{"compound": "Co₄Hf₃V", "space_group": "Im-3m", "method": "PET-OMat-S (machine-learned potential)", "unit cell volume (16 atoms) [Å³]": 239.1}
{"compound": "TiRuAgAl", "space_group": "F-43m", "method": "GGA-PBE", "unit-cell volume [Å³]": 245.4, "number of formula units Z": 4}
{"compound": "V₂Fe₄GeSi", "space_group": "Pmmm", "method": "r²SCAN", "unit cell volume [Å³]": 97.60, "number of formula units Z": 1}
{"compound": "CaWO₄ (calcium tungstate)", "space_group": "I4₁/a", "method": "HSE", "unit cell volume [Å³]": 317.2, "number of atoms in the cell": 24, "volume per atom [Å³]": 13.22}
{"compound": "SiO₂ (silica)", "space_group": "C222₁", "method": "rigid-ion Morse (force field)", "unit-cell volume (24 atoms) [Å³]": 364.9, "volume per atom [Å³]": 15.20}
{"compound": "MgZnO₂", "space_group": "C2/m", "method": "r²SCAN", "conventional cell volume [Å³]": 152.2, "number of formula units Z": 4}
{"compound": "CuInSbS₄", "space_group": "Imma", "method": "SevenNet-0 (machine-learned potential)", "unit-cell volume (Z = 4) [Å³]": 615.5, "volume per atom [Å³]": 21.98}
{"compound": "Sc₄SiS₂", "space_group": "Cmcm", "method": "r²SCAN", "unit cell volume [Å³]": 539.8, "number of atoms in the cell": 28}
{"compound": "Rb2NaP", "space_group": "P63/mmc", "method": "GGA-PBEsol", "cell volume V (8 atoms) [Å³]": 264.3, "volume per atom [Å³]": 33.04}
{"compound": "Ag₂S (silver sulphide)", "space_group": "Cmce", "method": "MACE-MPA-0 (machine-learned potential)", "unit cell volume (Z = 4) [Å³]": 232.8}
{"compound": "Sc4Pd5Ag", "space_group": "P4/mmm", "method": "GGA-PBEsol", "volume of the conventional unit cell (Z = 1) [Å³]": 169.8}
{"compound": "hcp zinc", "space_group": "P6₃/mmc", "method": "AM05", "conventional cell volume (2 atoms) [Å³]": 28.44}
{"compound": "Pd₃GaSb", "space_group": "P2₁/m", "method": "r²SCAN", "conventional cell volume [Å³]": 175.0, "number of atoms in the cell": 10}
{"compound": "Sr₂HfZrO₆", "space_group": "I4/m", "method": "MACE-MPA-0+D3(BJ) (machine-learned potential)", "volume of the conventional unit cell [Å³]": 278.6, "number of formula units Z": 2}
{"compound": "Cu₃Ta₇O₁₉", "space_group": "P6₃/m", "method": "r²SCAN", "unit cell volume (Z = 2) [Å³]": 679.2}
{"compound": "Mg₅In₄Ga₂", "space_group": "Pbam", "method": "r²SCAN", "volume of the unit cell [Å³]": 480.7, "number of atoms in the cell": 22, "volume per atom [Å³]": 21.85}